PCl2F [Pnma] by the RPA on formation and cohesion (on r²SCAN's orbitals) → cohesive energy by the RPA 2.89 eV per atom, formation energy by the RPA -1.29 eV per atom
Cu2ZnSnSe2S2 [Fmm2] by the RPA on formation and cohesion (on r²SCAN's orbitals) → cohesive energy by the RPA 3.19 eV per atom
Hf6ON [R-3] by the RPA on formation and cohesion (on r²SCAN's orbitals) → cohesive energy by the RPA 6.84 eV per atom, formation energy by the RPA -1.18 eV per atom
tetragonal TiRh by the RPA on formation and cohesion (on r²SCAN's orbitals) → cohesive energy by the RPA 5.86 eV per atom